Au$_4$AgCa$_2$Si$_3$ (P$\bar{4}$m2, No. 115)
functional: DFT-r2SCAN
formation energy per atom: -0.45 eV/atom

Au$_2$YSi$_2$ (P4/nmm, No. 129)
functional: DFT-r2SCAN
formation energy per atom: -0.55 eV/atom

C$_{18}$H$_8$Cl$_2$CuI$_2$N$_2$O$_2$ (P2$_1$/c, No. 14)
functional: r2SCAN+rVV10
formation energy per atom: -0.05 eV/atom

ThMg3 (P63/mmc)
functional: DFT-r2SCAN
formation energy per atom: 0.03 eV/atom

Sc4Ir5Zn (P4/mmm)
functional: DFT-r2SCAN
formation energy per atom: -0.96 eV/atom

In$_2$GeS (I$\bar{4}$2d, No. 122)
functional: r2SCAN+rVV10
formation energy per atom: -0.33 eV/atom

Ru$_4$Hf$_3$N$_7$ (C2/m, No. 12)
functional: DFT-HSE06
formation energy per atom: -0.60 eV/atom

Sn$_2$MgCl$_6$ (C2/m, No. 12)
functional: r2SCAN+rVV10
formation energy per atom: -1.52 eV/atom

Al$_2$Co$_3$Ta$_3$ (R32, No. 155)
functional: MACE-MPA-0 (machine-learned potential)
formation energy per atom: -0.16 eV/atom

Mn2SnGe (P-1)
functional: DFT-r2SCAN
formation energy per atom: -0.07 eV/atom

GeAs2Se4 (Cm)
functional: rev-vdW-DF2
formation energy per atom: -0.15 eV/atom

Bi$_2$VTi$_4$ (I4/mcm, No. 140)
functional: DFT-r2SCAN
formation energy per atom: -0.23 eV/atom

Np$_2$La$_2$O$_9$ (P$\bar{1}$, No. 2)
functional: r2SCAN+U
formation energy per atom: -3.32 eV/atom

In$_2$AuPd (P$\bar{3}$m1, No. 164)
functional: DFT-PBEsol
formation energy per atom: -0.35 eV/atom

TiHgCu$_2$S$_4$ (I$\bar{4}$2m, No. 121)
functional: DFT-r2SCAN
formation energy per atom: -0.74 eV/atom

Ir$_7$Rh$_2$Y$_3$ (R$\bar{3}$m, No. 166)
functional: DFT-r2SCAN
formation energy per atom: -0.67 eV/atom